Computed values

Crystal; Symmetry; Case; Method; Result
B2 Co5 Ga1; No. 71; -; DFT-r2SCAN; net magnetic moment 0.75 μB per atom
Cu2 Ga4 Ni1 Sr1; No. 166; -; DFT-PBEsol; density of states within about 0.2 eV of the Fermi level 0.363 states/eV per atom
Ir1 Se4 Sn1; No. 12; (100)-plane biaxial strain: +1.6%; optB86b-vdW; calculated band gap 0.00 eV
Ba1 Pd1 Sn1; No. 198; -; MS-PBEl; density of states within about 0.4 eV of the Fermi level 0.361 states/eV per atom